First-principles data

We ran GGA-PBEsol on GdSc2ZnN (P4/mmm) (at 5 GPa) and found that its magnetic moment per atom is 1.5 μ_B/atom.
When Sc6Cu2Ge (Immm) is calculated with r²SCAN, the magnetic moment per atom is 0.0 μ_B/atom.
When V4NiAuC2 (P-6m2) is calculated with r²SCAN, the magnetic moment per atom is 0.0 μ_B/atom.
We ran r²SCAN+rVV10 on Ag5AlS4 (Pc) and found that its magnetic moment per atom is 0.0 μ_B/atom.
We ran r²SCAN+U on CuMnCr2O6 (P1) and found that its magnetic moment per atom is 0.8 μ_B/atom.
We ran r²SCAN+rVV10 on ZnAlSbTe (P2221) and found that its magnetic moment per atom is 0.0 μ_B/atom.
When CuZrF6 (R-3) is calculated with mBEEF, the magnetic moment per atom is 0.1 μ_B/atom.
When CrPS4 (C2/m) is calculated with r²SCAN+rVV10, the magnetic moment per atom is 0.0 μ_B/atom.
When calcite-type FeBO3 is calculated with r²SCAN+U, the magnetic moment per atom is 0.0 μ_B/atom.
We ran r²SCAN on Sm2Ga2Se (R-3m) (remark: 4f moments left out) and found that its magnetic moment per atom is 0.0 μ_B/atom.
When Cd2NiTeO6 (P21/c) is calculated with r²SCAN+rVV10, the magnetic moment per atom is 0.0 μ_B/atom.
When PdNi (Pm-3m) is calculated with r²SCAN, the magnetic moment per atom is 0.6 μ_B/atom.
We ran r²SCAN+rVV10 on Sc2TiCo5B2 (P4/mbm) and found that its magnetic moment per atom is 0.0 μ_B/atom.
When α-Zn2V2O7 is calculated with r²SCAN+rVV10, the magnetic moment per atom is 0.0 μ_B/atom.
When TiNi5Te2 (I4/mmm) is calculated with r²SCAN, the magnetic moment per atom is 0.0 μ_B/atom.
We ran HSE on Sm2TlTe (Cmcm) (remark: 4f moments left out) and found that its magnetic moment per atom is 0.0 μ_B/atom.